ordered Hf0.5Zr0.5O2, interstitial Al (Al_i) diffusion, ordered ferroelectric, q = +3 by r²SCAN (remark: this method missed its lab check) -> ΔE_m ([1 0 0] direction) 2.22 eV
ordered In0.5Al0.5As [R3m], Al vacancy hopping, ion charge: 3, path: the easiest by HSE06 on a learned potential's paths -> E_mig 1.76 eV
GaP, Ag migration by the interstitial mechanism, zinc-blende, charge +1 by CCSD(T) embedded in RPA+ (remark: The region's orbitals weren't clearly set apart from the rest in both structures, so the two regions may not be alike) -> E_m (3D) 0.41 eV
ruthenium aluminum boride (Ru4Al3B2) [P4/mmm], B vacancy hopping, path: the easiest by r2SCAN on a learned potential's paths -> E_mig 2.26 eV
indium oxide (In2O3) [Ia-3], diffusion of In-site Si via In vacancies, bixbyite, q = -2 by HSE06 -> E_m (3D) 2.00 eV, energy of the highest-lying transition state in which the impurity atom moves 1.93 eV